Simulation summary

crystal	space group	system	theory	remark	result
Na3BiSc2Se6	C2/m	-	r²SCAN shifted to the HSE06 gap	-	static index of refraction (electronic only) 2.62; high-frequency dielectric constant ε∞ 6.85; index of refraction n for 589 nm light 2.85; birefringence in the long-wavelength limit 0.231; birefringence (λ = 589 nm) 0.328; Abbe number 8.4
Ti₇TaC₈ (titanium tantalum carbide)	Fm3̄m	-	r2SCAN	-	mean Ti Bader volume 7.8 Å³; mean Ta Bader volume 10.4 Å³; mean C Bader volume 12.4 Å³
CALYO	I4mm	-	r2SCAN	-	dE_g/dP -5.6 meV/GPa; calculated derivative of the band gap with respect to ln V 1.01 eV; calculated slope of the minimum direct gap vs. ln(V/V0) 0.16 eV; K 180 GPa
Cs₂RbAs₂Cl₉	P3̄m1	-	HSE06	-	calculated bandgap 3.2 eV
B₃Al₄As₆P	Imm2	-	PET-OMAD-S (machine-learned potential)	-	B0 91 GPa
LiAlTe2	I-42d	-	HSE06	-	V/N 30 Å3/atom
AlThSbO₆	P312	-	r²SCAN with spin–orbit coupling	-	magnitude of the valence-band spin splitting 18 meV; spin-orbit-induced spin splitting in the conduction band 0.00 meV; conduction-band spin-splitting coefficient α 0.08 eV Å
BaCo2P2	I4/mmm	-	r2SCAN	-	B0 89 GPa
intermetallic Ta₅Mo	P4/mmm	-	r2SCAN	metallic, and in good metals electrons carry most of the heat	K/G 3.35; longitudinal speed of sound 4.35 km s⁻¹; transverse wave speed cT 2.01 km s⁻¹; average sound velocity 2.26 km s⁻¹; ΘD 259 K; minimum lattice thermal conductivity 0.69 W m-1 K-1
K₂IF₇	C2/c	-	r²SCAN with spin–orbit coupling	-	electronic band gap at the r2SCAN+SOC level 3.89 eV
SrZnSb2	P4/nmm	-	r²SCAN+rVV10	-	R(450 nm) 46 %; R(550 nm) 30 %; R(633 nm) 27 %; R(650 nm) 28 %
HgUBr3	R-3	-	r²SCAN+rVV10	-	principal component of the electric field gradient at the bromine site -10.8 ×10²¹ V/m²; η of the EFG at Br 0.29; Br quadrupolar coupling constant CQ (absolute value) 80.8 MHz; highest-frequency Br NQR line 41.0 MHz
La₄Si₃GeO₁₄	Pm	lattice fixed to that of Y₄Si₃GeO₁₄	PBEsol	-	wavenumber of the lowest-lying optical phonon at the Brillouin zone centre (negative if imaginary) 39.28 cm^-1; ⟨ε∞⟩ 3.622; mean long-wavelength refractive index 1.903
Rb4U3PuTe8	R-3m	-	r²SCAN+rVV10	-	mean Rb Bader volume 29.9 Å³; mean U Bader volume 24.8 Å³; mean Pu Bader volume 24.1 Å³; mean Te Bader volume 50.3 Å³
Mg₆HfO₈ (magnesium hafnium oxide)	Fm3̄m	-	r2SCAN	-	Fröhlich coupling constant α for electrons 1.86; polaron binding energy for electrons 154 meV; polaron effective mass m*p (electron) 0.54 m_e; ⟨ħω_LO⟩ 81 meV
intermetallic BaCaMg₂Rh	P4/mmm	-	r2SCAN	-	nearest-neighbour Mg–Rh distance 2.63 Å; nearest-neighbour Ca–Rh distance 2.67 Å; nearest-neighbour Ba–Ca distance 3.72 Å
AgBiCo₂F₈ (silver bismuth cobalt fluoride)	Cmmm	-	HSE06	-	calculated bandgap 3.9 eV
NbP2	C2/m	-	r2SCAN	-	single-axis rms displacement u_rms (Nb, 298 K) 0.051 Å; single-axis rms displacement u_rms (P, 298 K) 0.066 Å
intermetallic Ta₂Pd₂AlIn	P4̄m2	-	HISS	-	calculated bandgap 0.7 eV
NaGeNbO₅	P2₁/c	-	r2SCAN	-	F_vib including zero-point energy at 50 K 69 meV/atom; F_vib including zero-point energy at 100 K 68 meV/atom; F_vib including zero-point energy at 200 K 58 meV/atom; F_vib including zero-point energy at 298 K 41 meV/atom; F_vib including zero-point energy at 600 K -46 meV/atom; F_vib including zero-point energy at 1000 K -216 meV/atom
Cu₂CdGeTe₂S₂	C2	temperature: 600, bands: hse06, carriers: holes, doping: 19	perturbation theory (r²SCAN)	-	ε∞ used in AMSET 11.1
K₂MnSe₂ (potassium manganese selenide)	Ibam	-	r²SCAN+rVV10 shifted to the HSE06 gap	-	index of refraction along a at a wavelength of 589 nm 2.10; n (E ∥ b, λ = 589 nm) 2.09; refractive index n in the crystallographic c direction at λ = 589 nm 2.22
intermetallic Ca₂In₈Ga	P4/mmm	-	r2SCAN	-	R(450 nm) 78 %; R(550 nm) 76 %; R(633 nm) 79 %; R(650 nm) 79 %
Cs₂B₄C₅N₃	R3̄m	-	r²SCAN+rVV10	-	formation energy from the elements -0.7 eV atom⁻¹